Task: estimate the rVV10 result for PdPt$_{2}$TeSe$_{5}$ (#8).
Answer: unit cell volume 402.5 Å³, number of atoms in the cell 18 and volume per atom 22.36 Å³

Q: What does DFT-r2SCAN give for Bi2Ti4O11 (C2/m)?
A: The cell volume is 414.8 Å³ and the number of atoms in the cell is 34.